Simulation summary

* magnesium niobium oxide MgNb$_4$O$_{10}$ (P1): r²SCAN + SOC (remark: The undoped crystal's own electrons and holes change the coefficient by 10 μV/K or more up to 10¹⁹ per cm³ at 600 K and up to 10²⁰ at 900 K, and the second set's often at heavier doping and lower temperature too. Those values, of which some even have their sign reversed, hang on the gap, and on giving electrons and holes the same relaxation time. r2SCAN usually makes a gap too narrow. HSE06 gives these bands a gap of 1.26 eV) intrinsic Seebeck coefficient along the least conductive principal axis at room temperature 279 uV/K, intrinsic Seebeck coefficient along the least conductive principal axis at 600 K 83 uV/K, intrinsic Seebeck coefficient along the least conductive principal axis at 900 K -29 uV/K
* HgInPSe (R3m): r²SCAN + SOC (remark: The undoped crystal's own electrons and holes change the coefficient by 10 μV/K or more up to 10¹⁸ per cm³ at 300 K, up to 10¹⁹ at 600 K and up to 10¹⁹ at 900 K, and the second set's often at heavier doping and lower temperature too. Those values, of which some even have their sign reversed, hang on the gap, and on giving electrons and holes the same relaxation time. r2SCAN usually makes a gap too narrow. HSE06 gives these bands a gap of 0.55 eV) undoped a-axis Seebeck coefficient at room temperature -245 uV/K, undoped a-axis Seebeck coefficient at 600 K -129 uV/K, undoped a-axis Seebeck coefficient at 900 K -89 uV/K, undoped thermopower at room temperature with ∇T along c -320 uV/K, undoped thermopower at 600 K with ∇T along c -180 uV/K, undoped thermopower at 900 K with ∇T along c -139 uV/K
* AgInSSe (Cc): r²SCAN + SOC (remark: The undoped crystal's own electrons and holes change the coefficient by 10 μV/K or more up to 10¹⁹ per cm³ at 900 K, and the second set's often at heavier doping and lower temperature too. Those values, of which some even have their sign reversed, hang on the gap, and on giving electrons and holes the same relaxation time. r2SCAN usually makes a gap too narrow. HSE06 gives these bands a gap of 1.22 eV) Seebeck coefficient α at 600 K without doping -408 uV/K, Seebeck coefficient α at 900 K without doping -280 uV/K
* Ag$_5$O$_4$PTe (P4/nmm): r²SCAN + SOC (remark: The undoped crystal's own electrons and holes change the coefficient by 10 μV/K or more up to 10¹⁹ per cm³ at 900 K, and the second set's often at heavier doping and lower temperature too. Those values hang on the gap, and on giving electrons and holes the same relaxation time. r2SCAN usually makes a gap too narrow. HSE06 gives these bands a gap of 1.37 eV) Seebeck coefficient α at 600 K without doping -79 uV/K, Seebeck coefficient α at 900 K without doping -33 uV/K
* CaTi2SnO6 (Amm2): r²SCAN + SOC undoped a-axis Seebeck coefficient at 900 K -709 uV/K, S$_b$ (undoped, 900 K) -245 uV/K, undoped thermopower at 900 K with ∇T along c 1211 uV/K
* CuIn$_3$Sb$_2$Te$_2$ (P$\bar{4}$m2): r²SCAN + SOC (remark: The undoped crystal's own electrons and holes change the coefficient by 10 μV/K or more up to 10¹⁹ per cm³ at 300 K, up to 10¹⁹ at 600 K and up to 10²⁰ at 900 K, and the second set's often at heavier doping and lower temperature too. Those values, of which some even have their sign reversed, hang on the gap, and on giving electrons and holes the same relaxation time. r2SCAN usually makes a gap too narrow) Seebeck coefficient α at room temperature without doping -66 uV/K, Seebeck coefficient α at 600 K without doping -81 uV/K, Seebeck coefficient α at 900 K without doping -109 uV/K
* Ag$_2$SeSiTe$_2$ (Cmc2$_1$): r²SCAN + SOC (remark: The undoped crystal's own electrons and holes change the coefficient by 10 μV/K or more up to 10¹⁸ per cm³ at 600 K and up to 10¹⁹ at 900 K, and the second set's often at heavier doping and lower temperature too. Those values hang on the gap, and on giving electrons and holes the same relaxation time. r2SCAN usually makes a gap too narrow. HSE06 gives these bands a gap of 1.03 eV) undoped a-axis Seebeck coefficient at 600 K -29 uV/K, undoped a-axis Seebeck coefficient at 900 K 97 uV/K, S$_b$ (undoped, 600 K) -362 uV/K, S$_b$ (undoped, 900 K) -155 uV/K, undoped thermopower at 600 K with ∇T along c -497 uV/K, undoped thermopower at 900 K with ∇T along c -309 uV/K
* ordered HgTe$_{0.75}$S$_{0.25}$ (P$\bar{4}$m2): r²SCAN + SOC (remark: The undoped crystal's own electrons and holes change the coefficient by 10 μV/K or more up to 10¹⁹ per cm³ at 300 K, up to 10²⁰ at 600 K and up to 10²⁰ at 900 K, and the second set's often at heavier doping and lower temperature too. Those values, of which some even have their sign reversed, hang on the gap, and on giving electrons and holes the same relaxation time. r2SCAN usually makes a gap too narrow) Seebeck coefficient α at room temperature without doping -54 uV/K, Seebeck coefficient α at 600 K without doping -58 uV/K, Seebeck coefficient α at 900 K without doping -58 uV/K